Within GGA-PBEsol, Co replacing Ni (site 1 of 3) in monoclinic Ni3 Pt5 Si8 in Pm (1 in 6) (remark: doubtful) is found to have an energy of substitution of -0.3 eV. Sn substituting for As in RuAsP in P2/m (1 in 8) was studied in GGA-PBEsol, where its energy of substitution equals 1.6 eV.